Q: What does PBEsol give for SnZrO3 [R3m]?
A: The unit cell volume (hexagonal axes) is 217.0 Å³ and the number of formula units Z is 3.

Q: What does r2SCAN+rVV10 give for I8In2Pt [C2/m]?
A: The unit cell volume (Z = 2) is 915.9 Å³.

Q: What does PBEsol give for Ca(OH)2 [P-3m1]?
A: The unit cell volume (5 atoms) is 52.35 Å³ and the volume per atom is 10.47 Å³.

Task: estimate the HSE06 result for NaCl-type SeSn (remark: doubtful: the cell's symmetry or starting geometry may have kept it from a lower structure).
Answer: unit cell volume (Z = 4) 216.3 Å³

Q: What does MACE-MPA-0 (machine-learned potential) give for Hf2Ge2TeO [P4mm]?
A: The unit cell volume is 109.9 Å³, the number of atoms in the cell is 6 and the volume per atom is 18.32 Å³.

Q: What does MACE-MPA-0 (machine-learned potential) give for A15 Nb?
A: The unit cell volume (8 atoms) is 150.2 Å³ and the volume per atom is 18.77 Å³.

Q: What does HSE06 give for Ba2O6TeZn [R-3m]?
A: The unit cell volume (hexagonal axes) is 845.4 Å³ and the number of atoms in the cell is 60.

Q: What does SCAN+rVV10 give for PdS2SeSn [C2/m]?
A: The unit cell volume (20 atoms) is 486.9 Å³.

Task: estimate the PBEsol result for AsCa2K2P [P-4m2].
Answer: unit cell volume 185.9 Å³ and number of formula units Z 1

Task: estimate the SevenNet-0 (machine-learned potential) result for kesterite Ag2SnTe4Zn.
Answer: unit cell volume (16 atoms) 530.8 Å³

Q: What does r2SCAN+rVV10 give for CaH6O10S2 [C2]?
A: The unit cell volume is 435.1 Å³, the number of atoms in the cell is 38 and the volume per atom is 11.45 Å³.

Q: What does PET-OMat-S (machine-learned potential) give for Br2Cl4GeRbSc [C2]?
A: The unit cell volume is 614.9 Å³ and the number of formula units Z is 2.